Computed values

| compound | space group | theory | result |
|---|---|---|---|
| triclinic LiHgZnInSe2S2 | P1 | r2SCAN+rVV10 | magnetic moment 0.00 μB per formula unit |
| orthorhombic LaNb8O14 | Pbam | r²SCAN | net moment 0.00 μB/formula unit |
| La2Pt2GeSi5 | P4mm | r²SCAN | magnetic moment per formula unit 0.00 μB |
| monoclinic Cs2Na2B10O17 | C2/c | r²SCAN | total spin moment per formula unit 0.00 μB |